First-principles data

Compound; Symmetry; Method; Result
Cs3FeO4; Pnma; r²SCAN+U; "site magnetic moment (max.) 2.31 μB; saturation magnetization 0.00 T; energy by which FM order is favored over the best competing order -1 meV per magnetic atom"
AgFeCl3; #20; r²SCAN+rVV10; "site magnetic moment (max.) 3.51 μB; saturation magnetization 0.00 T"
MnAlBO4; #62; r²SCAN+U; "site magnetic moment (max.) 4.21 μB; saturation magnetization 0.00 T; energy by which FM order is favored over the best competing order -13 meV per magnetic atom"
mullite-type BiMn2O5; -; r²SCAN+U; site magnetic moment (max.) 3.32 μB